Pb2NiNpO8 (Cmmm) / r2SCAN+U / mean Bader basin volume (Pb): 13.8 Å³ / mean Bader basin volume (Ni): 9.6 Å³ / mean Bader basin volume (Np): 14.1 Å³ / mean Bader basin volume (O): 13.7 Å³
Ag4Mg4Ca3 (Immm, no. 71) / r2SCAN / mean Bader basin volume (Ca): 16.0 Å³ / mean Bader basin volume (Mg): 10.2 Å³ / mean Bader basin volume (Ag): 44.3 Å³
C13H10NO2P (C2) / r2SCAN+rVV10 / mean Bader basin volume (C): 11.5 Å³ / mean Bader basin volume (H): 6.1 Å³ / mean Bader basin volume (P): 4.7 Å³ / mean Bader basin volume (O): 19.4 Å³ / mean Bader basin volume (N): 15.7 Å³
Zn4Ca3Sr (P4/mmm, no. 123) / r2SCAN / mean Bader basin volume (Sr): 20.9 Å³ / mean Bader basin volume (Ca): 15.8 Å³ / mean Bader basin volume (Zn): 34.1 Å³
GaGd2SbO7 (Imma, no. 74) / r2SCAN / mean Bader basin volume (Gd): 14.2 Å³ / mean Bader basin volume (Ga): 7.3 Å³ / mean Bader basin volume (Sb): 9.0 Å³ / mean Bader basin volume (O): 13.0 Å³
CoPd4Pt (C2/m) / r2SCAN / mean Bader basin volume (Co): 10.9 Å³ / mean Bader basin volume (Pd): 14.9 Å³ / mean Bader basin volume (Pt): 17.0 Å³
Mn3Ge (Pm-3n, no. 223) / r2SCAN / mean Bader basin volume (Mn): 12.6 Å³ / mean Bader basin volume (Ge): 18.3 Å³
Sn3GaAg12 (P4/mmm, no. 123) / r2SCAN / mean Bader basin volume (Ag): 18.0 Å³ / mean Bader basin volume (Ga): 15.9 Å³ / mean Bader basin volume (Sn): 20.6 Å³